Calculated properties

At the r2SCAN+rVV10 level, the cesium silver iridium chloride CsAg2IrCl8 in #2 shows an energy above hull of 45 meV/atom, a cohesive energy of 3.05 eV/atom, a states at Fermi level of 0.41 per eV per atom, an unenhanced Sommerfeld coefficient of 11.5 mJ/(mol K²), a density of 4.31 g/cm³ and a formation energy with spin-orbit coupling of -0.958 eV/atom.
At the r²SCAN level, intermetallic Mg2Cu2Ga in #71 shows an energy above hull of 44 meV/atom, a cohesive energy of 2.99 eV/atom, a states at Fermi level of 0.28 per eV per atom, an unenhanced Sommerfeld coefficient of 3.25 mJ/(mol K²) and a density of 5.07 g/cm³.
At the r²SCAN level, intermetallic FeCo5Ir6 in #10 shows an energy above hull of 74 meV/atom, a cohesive energy of 5.89 eV/atom, a states at Fermi level of 0.78 per eV per atom, an unenhanced Sommerfeld coefficient of 22.1 mJ/(mol K²), a density of 16.3 g/cm³ and a formation energy with spin-orbit coupling of 0.022 eV/atom.
According to r2SCAN+rVV10, As1 In1 Se1 Zn1 in #160 has an isochoric heat capacity (50 K) of 36.4 J/(mol K), an isochoric heat capacity (100 K) of 68.0 J/(mol K), an isochoric heat capacity (200 K) of 89.2 J/(mol K), an isochoric heat capacity (298 K) of 94.8 J/(mol K), an isochoric heat capacity (600 K) of 98.4 J/(mol K) and an isochoric heat capacity (1000 K) of 99.2 J/(mol K).
According to r²SCAN, intermetallic Sc4Ir2PdZn in #166 has an energy above hull of 4 meV/atom, a cohesive energy of 5.40 eV/atom, a states at Fermi level of 0.56 per eV per atom, an unenhanced Sommerfeld coefficient of 10.64 mJ/(mol K²), a density of 8.86 g/cm³ and a formation energy with spin-orbit coupling of -0.904 eV/atom.
At the r²SCAN level, intermetallic FeNi in #12 shows an energy above hull of 91 meV/atom, a cohesive energy of 4.67 eV/atom, a states at Fermi level of 0.62 per eV per atom, an unenhanced Sommerfeld coefficient of 2.94 mJ/(mol K²) and a density of 8.48 g/cm³. Measurements on FeNi (tetrataenite, P4/mmm) find a density of 8.28 g/cm³.
At the r²SCAN level, Sc2Mo4Ni3C3 in C2/c shows an energy above hull of 70 meV/atom, a cohesive energy of 5.88 eV/atom, a states at Fermi level of 0.68 per eV per atom, an unenhanced Sommerfeld coefficient of 19.2 mJ/(mol K²) and a density of 7.35 g/cm³.
According to r²SCAN, Hf3Bi in Cmcm has an energy above hull of 21 meV/atom, a cohesive energy of 5.48 eV/atom, a states at Fermi level of 0.84 per eV per atom, an unenhanced Sommerfeld coefficient of 7.92 mJ/(mol K²), a density of 13.45 g/cm³ and a formation energy with spin-orbit coupling of -0.116 eV/atom.
According to r²SCAN, TaVMo2B4 in Amm2 has an energy above hull of 12 meV/atom, a cohesive energy of 6.79 eV/atom, a states at Fermi level of 0.44 per eV per atom, an unenhanced Sommerfeld coefficient of 8.32 mJ/(mol K²), a density of 9.48 g/cm³ and a formation energy with spin-orbit coupling of -0.711 eV/atom.
According to r²SCAN, intermetallic HfWCr in #74 has an energy above hull of 63 meV/atom, a cohesive energy of 5.96 eV/atom, a states at Fermi level of 0.40 per eV per atom, an unenhanced Sommerfeld coefficient of 2.82 mJ/(mol K²), a density of 13.84 g/cm³ and a formation energy with spin-orbit coupling of -0.017 eV/atom.
At the r²SCAN level, Cu10Sn3 with Bi on 2 of 6 Sn sites (remark: it fails the test of stability) shows a volume change on forming from the elements of -9.36 %, a heat of formation of 0.0860 eV/atom and an energy above competing phases of 0.1020 eV/atom.
According to r²SCAN, Zr5Sb3O in P63/mcm has an energy above hull of 83 meV/atom, a cohesive energy of 5.55 eV/atom, a states at Fermi level of 0.41 per eV per atom, an unenhanced Sommerfeld coefficient of 8.73 mJ/(mol K²), a density of 7.87 g/cm³ and a formation energy with spin-orbit coupling of -1.222 eV/atom.